Formula; Symmetry; Theory; Heat capacity at constant volume (50 K) [J/(mol K)]; Heat capacity at constant volume (100 K) [J/(mol K)]; Heat capacity at constant volume (200 K) [J/(mol K)]; Heat capacity at constant volume (298 K) [J/(mol K)]; Heat capacity at constant volume (600 K) [J/(mol K)]; Heat capacity at constant volume (1000 K) [J/(mol K)]
lanthanum bismuth nickel oxide (La2BiNiO6); P21/c, #14; r2SCAN+U; 46; 110; 186; 216; 240; 246
cesium titanium chloride (CsTi2Cl7); P21/m, #11; r2SCAN+U+rVV10; 84; 154; 213; 231; 245; 248
alpha-TiNI; Pmmn; r2SCAN+rVV10; 18.0; 33.6; 52.2; 61.5; 70.8; 73.2
BaAg2SiS4; I222, #23; DFT-r2SCAN; 73.6; 120.0; 163.2; 180.0; 194.4; 197.6
C4H10CdCl4F6N2; C2/c; r2SCAN+rVV10; 119; 200; 284; 338; 462; 548
Sr-Sn compound Sr2Sn; Pnma, #62; DFT-r2SCAN; 43.8; 64.2; 72.0; 73.5; 74.4; 74.7
leningradite PbCu3V2O8Cl2; -; DFT-r2SCAN; 77; 166; 266; 315; 371; 387
iron silicide (FeSi64); P-43m, #215; DFT-r2SCAN; 143; 481; 1020; 1287; 1528; 1586